U<sub>4</sub>GdN<sub>4</sub>S<sub>5</sub> [I4/mmm] / DFT-r2SCAN / magnitude of the Gd spin magnetic moment with spin-orbit coupling: 6.94 μ_B / spin contribution to the total magnetic moment with SOC: 2.71 μB per formula unit
FeCoPt2 [Pmmm] / DFT-PBEsol / unit-cell edge length a: 2.674 angstrom / cell parameter along the b axis: 3.685 angstrom / c lattice constant: 5.356 angstrom / mass density: 15.89 g/cm^3 / average nearest-neighbor distance ⟨d<sub>NN</sub>⟩: 2.638 angstrom
CeCaTlBr<sub>6</sub> [P-31c] / DFT-HSE06 / calculated minimum direct band gap: 4.60 eV
Sr2Pd3Bi [R-3m] / DFT-r2SCAN / ρλ along the worst axis: 25.6 ×10⁻¹⁶ Ω m²